Simulation summary

aluminium phosphate (P21)
functional: GGA-PBEsol
unit cell volume (12 atoms): 190.8 Å³

Mn2As3O6Br (P2/c)
functional: r2SCAN+U+rVV10
unit cell volume: 767.0 Å³
number of atoms in the cell: 48
volume per atom: 15.98 Å³

Ta5Mo3 (Im-3m)
functional: r2SCAN-L
unit cell volume: 275.0 Å³
number of formula units Z: 2
volume per atom: 17.19 Å³

layered LCO (R-3m)
functional: r²SCAN
volume of the conventional unit cell (hexagonal axes): 95.28 Å³
number of atoms in the cell: 12
volume per atom: 7.940 Å³

In2SeS (P-3m1)
functional: PBEsol+D3(BJ)
unit cell volume: 210.6 Å³
number of formula units Z: 2

ScTi4Co3Pd12 (R3m)
functional: GGA-PBEsol
unit cell volume (hexagonal axes, 60 atoms): 842.4 Å³

SrSn2Se4 (Fdd2)
functional: HSEsol
remark: it relaxed far from the starting structure
unit cell volume: 6617 Å³
number of formula units Z: 32
volume per atom: 29.54 Å³

Ca6GeO8 (Fm-3m)
functional: PET-OMat-S+D3(BJ) (machine-learned potential)
unit cell volume: 834.3 Å³
number of formula units Z: 4
volume per atom: 13.91 Å³

La3In2Al2 (C2/m)
functional: r²SCAN
volume of the conventional unit cell: 416.8 Å³
number of formula units Z: 2

Ba2Y2Ag2S2Te3Se (Cm)
functional: PET-OMAD-S (machine-learned potential)
unit cell volume: 654.7 Å³
number of formula units Z: 2

CaYAlO4 (Cmcm)
functional: r²SCAN
cell volume V (Z = 4): 312.8 Å³
volume per atom: 11.17 Å³

ZrRhPdPt (Pmmm)
functional: r²SCAN
volume of the conventional unit cell (4 atoms): 63.07 Å³
volume per atom: 15.77 Å³

Mg2YAg (Imm2)
functional: r²SCAN
volume of the unit cell (8 atoms): 177.9 Å³

NaReF6 (P42/mcm)
functional: r²SCAN
unit cell volume (Z = 2): 215.0 Å³

HgInGaTe4 (I-4)
functional: HSE
cell volume: 477.6 Å³
number of atoms in the cell: 14

NH4Te2 (I-42m)
functional: r2SCAN+rVV10
unit cell volume (14 atoms): 232.4 Å³

InPN2 (P3m1)
functional: PBE+D3(BJ)
conventional cell volume: 55.69 Å³
number of atoms in the cell: 4
volume per atom: 13.92 Å³

Cu2HfBr6 (R-3)
functional: r2SCAN+D4
unit cell volume (hexagonal axes, 27 atoms): 732.0 Å³

InGa2PAs2 (Cm)
functional: PET-OMAD-S (machine-learned potential)
unit cell volume (12 atoms): 282.2 Å³
volume per atom: 23.52 Å³

MgLa2HfO6 (R3)
functional: GGA-PBEsol
unit cell volume (hexagonal axes): 385.1 Å³
number of formula units Z: 3

Fe2Sb2O7 (C2/m)
functional: CHGNet 0.3.0 (machine-learned potential)
remark: not the ground state; doubtful: it relaxed to a cell whose proportions differ from the given one's by over 8%
volume of the unit cell (22 atoms): 324.1 Å³

BaAuP (I41md)
functional: GGA-PBE
volume of the unit cell (Z = 4): 311.2 Å³

YTaF8 (P21/c)
functional: r2SCAN+rVV10
unit cell volume (Z = 4): 505.6 Å³
volume per atom: 12.64 Å³

Ta3NbW4 (Pmmm)
functional: DFT-LDA
cell volume: 130.0 Å³
number of formula units Z: 1

NbMoRuCo (Pmmm)
functional: GGA-PBEsol
conventional cell volume (4 atoms): 55.85 Å³

Ga3P2As (P3m1)
functional: GFN1-xTB (tight binding)
cell volume (6 atoms): 137.7 Å³
volume per atom: 22.96 Å³

Sn2GeC (P3m1)
functional: GGA-PBEsol
unit cell volume (Z = 1): 86.71 Å³
volume per atom: 21.68 Å³

InB7N8 (Cmm2)
functional: PET-OMat-S+D3(BJ) (machine-learned potential)
volume of the unit cell: 306.1 Å³
number of atoms in the cell: 32

HfTiAl2 (P4/mmm)
functional: SevenNet-0 (machine-learned potential)
conventional cell volume (4 atoms): 70.36 Å³
volume per atom: 17.59 Å³

Ni3Sn (P63/mmc)
functional: PET-OMat-S (machine-learned potential)
unit cell volume (Z = 2): 103.2 Å³

corundum-type titanium(III) oxide (R-3c)
functional: optB88-vdW
conventional cell volume (hexagonal axes): 312.9 Å³
number of formula units Z: 6

zirconium silicon telluride (P4/nmm)
functional: optB86b-vdW
cell volume (Z = 2): 129.4 Å³